Calculated properties

When silver molybdenum selenide (AgMo$_{6}$Se$_{8}$) in #148 is calculated with r2SCAN, the cell volume (hexagonal axes, 45 atoms) is 944.5 Å³.
When Mg$_{2}$Ni$_{5}$B$_{2}$Ge in #127 is calculated with PBE, the cell volume (20 atoms) is 223.4 Å³.
We ran MACE-MPA-0 (machine-learned potential) on hafnium tungsten molybdenum nitride (HfW$_{2}$MoN$_{4}$) in #164 and found that its cell volume V is 84.40 Å³ and its number of formula units Z is 1.
We ran r2SCAN on Sc4Hf3N8 in I4/mmm and found that its unit cell volume (30 atoms) is 363.9 Å³.
We ran PBEsol on GeAs2 in Pa-3 and found that its cell volume is 244.9 Å³ and its number of atoms in the cell is 12.
When strontium rhodium arsenide (SrRhAs) in #194 is calculated with r2SCAN, the volume of the conventional unit cell is 138.8 Å³ and the number of formula units Z is 2.
We ran SevenNet-0 (machine-learned potential) on Zr6O2N in P-31m and found that its unit cell volume is 141.7 Å³ and its number of formula units Z is 1.
When HfMo$_{2}$Sn intermetallic in #11 is calculated with PET-OMat-S (machine-learned potential), the cell volume V is 151.0 Å³, the number of formula units Z is 2 and the volume per atom is 18.87 Å³.
We ran r2SCAN on CuSbTe in #62 and found that its conventional cell volume is 341.4 Å³ and its number of formula units Z is 4.
When InAl$_{4}$N$_{2}$As$_{3}$ in #119 is calculated with HSE06, the volume of the conventional unit cell is 352.3 Å³ and the number of atoms in the cell is 20.
When Na2HgSiS4 in I-42m is calculated with HSE06, the cell volume (16 atoms) is 390.5 Å³ and the volume per atom is 24.41 Å³.
We ran r2SCAN on molybdenum tungsten oxide (Mo$_{3}$WO$_{12}$) in #1 and found that its cell volume V is 211.4 Å³ and its number of formula units Z is 1.
When CdGaAsTe in #160 is calculated with MACE-MPA-0 (machine-learned potential), the volume of the unit cell (hexagonal axes, Z = 3) is 359.6 Å³ and the volume per atom is 29.97 Å³.
We ran LDA on NbGa intermetallic in #63 and found that its unit cell volume is 126.4 Å³ and its number of formula units Z is 4.
We ran MACE-MPA-0 (machine-learned potential) on TaTiV2Pd12 in I4/mmm and found that its unit-cell volume (Z = 2) is 485.8 Å³.
We ran r2SCAN on barium bismuth aluminum oxide (Ba$_{7}$Bi$_{4}$Al$_{4}$O$_{7}$) in #163 and found that its cell volume V (Z = 2) is 1242 Å³ and its volume per atom is 28.22 Å³.